crystal	symmetry	theory	result
In7PSb6	I-4m2, no. 119	GGA-PBEsol	volume of the unit cell 929.7 Å³; number of formula units Z 2; volume per atom 33.20 Å³
NbRh4Al5	P4/mmm, no. 123	PET-OMAD-S (machine-learned potential)	volume of the unit cell 137.6 Å³; number of atoms in the cell 10